First-principles data

| crystal | symmetry | system | method | remark | computed bandgap energy [eV] |
|---|---|---|---|---|---|
| CuCl2·2H2O | Pmna | - | HSE | - | 3.66 |
| Cs4Re6C4N4S9 | P-1 | - | r2SCAN+rVV10 | - | 1.65 |
| KRb2As | P6_3/mmc | (0001) plane strained biaxially by +1% | HSE | - | 0.47 |
| dwornikite (NiSO4·H2O) | - | - | r2SCAN+U | - | 4.35 |
| ordered Mg0.25Zn0.75Se0.75Te0.25 | P3m1 | - | HSE | - | 1.51 |
| Ca2BO3Cl | P2_1/c | - | HSE | - | 6.33 |
| Zn3(PO4)2·4H2O | P-1 | - | HSE | - | 6.01 |
| Nb2CuTl3Se12 | P2_1/c | cell and ions relaxed in r2SCAN+rVV10 | B3LYP | it relaxed far from the starting structure | 2.09 |
| InCoAs | Pmn2_1 | - | HSE | - | 0.00 |
| HfNbMn2 | P4/mmm | - | GGA-PBEsol | - | 0.00 |
| AgLaFr2Br6 | Fm-3m | - | HSE | - | 4.54 |
| CoLiNa2F6 | I4/m | - | HSE | - | 5.27 |